Computed values

## Zr5Co (Cmmm)
DFT-PBEsol results
density of states within about 0.2 eV of the Fermi level: 1.300 states/eV per atom

## Y5Ir4Ni (P4/mmm), (110) surface, 9.4 Å film
DFT-r2SCAN results
density of states within about 0.2 eV of the Fermi level: 0.552 states/eV per atom